Computed values

HSE06 hybrid DFT run on GaAl4N2As3 [I-4m2], at 12 GPa finished: calculated lowest direct band-gap energy E_dir = 0.165 eV
HSE06 hybrid DFT run on K3Mn5Al2TiO16 [P1] finished: calculated E_g^dir = 2.83 eV
r2SCAN+rVV10 with HSE06 band edges run on Rb2PtCl6 [Fm-3m], interstitial Cl, in the growth that favours it most finished: ΔH_f (E_F = E_VBM + E_g/2) = 2.50 eV
r2SCAN+rVV10 shifted to the HSE06 gap run on C12H12ClFN2O3 [P-1] finished: n_∞ = 1.83, ε_∞ = 3.34, real refractive index (589 nm) = 1.97, optical anisotropy Δn in the long-wavelength limit = 0.658, Δn at 589 nm = 0.943, photon energy at which the direct absorption coefficient reaches 1 μm⁻¹ = 2.98 eV